Simulation summary

| Formula | Space group | Method | Remark | Result |
|---|---|---|---|---|
| orthorhombic tridymite (SiO2) | C2221 | BKS (force field) | - | unit cell volume 355.5 Å³; number of atoms in the cell 24 |
| V2AlC MAX phase | P63/mmc | GGA-PBE | - | volume of the conventional unit cell (8 atoms) 96.22 Å³ |
| Ba6Lu2Ti4O17 | P63/mmc | r2SCAN+U | - | cell volume V (58 atoms) 891.5 Å³ |
| MgAs2O4 | P42/mbc, tetragonal | r2SCAN meta-GGA | - | unit-cell volume 392.0 Å³; number of formula units Z 4; volume per atom 14.00 Å³ |
| trigonal Te | P3221 | PBEsol+D3(BJ) | - | unit-cell volume 89.93 Å³; number of atoms in the cell 3; volume per atom 29.98 Å³ |
| L12 AuCu3 | - | PET-OMat-S (machine-learned potential) | - | cell volume 53.53 Å³; number of formula units Z 1; volume per atom 13.38 Å³ |
| Ca3Si4 | P63/m | r2SCAN meta-GGA | - | volume of the conventional unit cell (Z = 6) 937.9 Å³; volume per atom 22.33 Å³ |
| In2SbP | P-4m2, tetragonal | DFT-LDA | - | volume of the conventional unit cell 115.5 Å³; number of formula units Z 1; volume per atom 28.87 Å³ |
| BiCuMg30O32 | P4/mmm, tetragonal | r2SCAN meta-GGA | - | cell volume (Z = 1) 617.0 Å³ |
| Cs2BaIrO4 | I-4m2, tetragonal | GGA-PBEsol | not the ground state | unit cell volume 321.4 Å³; number of formula units Z 2 |
| MoRuAg | I4mm, tetragonal | LAK | - | unit cell volume (6 atoms) 102.1 Å³ |
| Hf5MnRh4 | P4/mmm | r2SCAN meta-GGA | - | cell volume V 168.5 Å³; number of formula units Z 1 |
| C7Si | P-4m2, tetragonal | GGA-PBEsol | - | cell volume (Z = 1) 53.57 Å³ |
| TiNbIn | P63/mmc, hexagonal | r2SCAN meta-GGA | - | volume of the unit cell (Z = 2) 110.6 Å³ |
| V4Pd5Pt3 | C2 | r2SCAN meta-GGA | - | conventional cell volume 342.4 Å³; number of atoms in the cell 24 |
| spinel Co3O4 | - | GGA-PBEsol | - | unit cell volume 507.2 Å³; number of formula units Z 8 |
| NaGaSeTe | P4mm, tetragonal | GGA-PBEsol | - | conventional cell volume 93.41 Å³; number of formula units Z 1 |
| TaV2C2 | R-3m, rhombohedral | optPBE-vdW | - | volume of the conventional unit cell (hexagonal axes) 169.4 Å³; number of atoms in the cell 15; volume per atom 11.29 Å³ |
| YRhS | F-43m, cubic | SCAN+rVV10 | - | unit cell volume (Z = 4) 230.1 Å³ |
| InSc3SeTe5 | R3m, rhombohedral | rVV10 | - | unit cell volume (hexagonal axes, Z = 3) 905.2 Å³; volume per atom 30.18 Å³ |
| RbY3Te4 | P63/mmc, hexagonal | r2SCAN+rVV10 | - | conventional cell volume (16 atoms) 521.8 Å³ |
| RuIr5 | C2/m, monoclinic | MACE-MPA-0 (machine-learned potential) | - | cell volume 171.7 Å³; number of atoms in the cell 12; volume per atom 14.31 Å³ |
| CdHgSTe | Pmm2, orthorhombic | HSE06 hybrid DFT | - | unit-cell volume 241.4 Å³; number of formula units Z 2; volume per atom 30.17 Å³ |
| Ba2SrSc | F-43m | MACE-MPA-0 (machine-learned potential) | - | unit cell volume 754.8 Å³; number of atoms in the cell 16 |